r2SCAN predicts that PtRhLa₄ (C2/c) has a unit-cell volume (24 atoms) of 761.3 Å³ and a volume per atom of 31.72 Å³.
r2SCAN gives 2H-copper indium oxide a cell volume V (Z = 2) of 109.4 Å³.
r2SCAN gives GaNaKRbCl₆ (P2₁) a conventional cell volume (Z = 2) of 547.6 Å³ and a volume per atom of 27.38 Å³.
PBEsol predicts that w-BN (P63mc) has a conventional cell volume (4 atoms) of 23.54 Å³.
r2SCAN predicts that LiGeTaO₅ (P2₁/c) has a conventional cell volume of 401.6 Å³, a number of atoms in the cell of 32 and a volume per atom of 12.55 Å³.
r2SCAN predicts that SnZnPt (F4̄3m) has a conventional cell volume (12 atoms) of 234.2 Å³.
revTPSS gives AlB2-type scandium diboride (P6/mmm) a cell volume (3 atoms) of 29.83 Å³.
r2SCAN gives BaMn2O4 (P21/m) a unit cell volume (14 atoms) of 194.0 Å³ and a volume per atom of 13.86 Å³.
r2SCAN predicts that W₈Sn₅O₂₂ (P6₃/m) has a conventional cell volume of 965.3 Å³ and a number of atoms in the cell of 70.
r2SCAN predicts that RuW₄ (I4/mmm) has a conventional cell volume (10 atoms) of 155.4 Å³ and a volume per atom of 15.54 Å³.
r2SCAN+rVV10 predicts that La₈Ge₃Se₄S (R3̄m) has a unit cell volume (hexagonal axes) of 1391 Å³ and a number of formula units Z of 3.
MACE-MPA-0+D3(BJ) (machine-learned potential) gives GaInP₂ (Pmn2₁) a volume of the unit cell of 183.8 Å³, a number of atoms in the cell of 8 and a volume per atom of 22.98 Å³.